DFT results

Calculations on the Co₃Fe₂Ge (0001) surface [P-3m1] with DFT-r2SCAN yield a work function of 4.64 eV. With r2SCAN+U, we obtain for Co2O3 [R-3c] an energy offset between the first and second valence bands of 0.00 eV.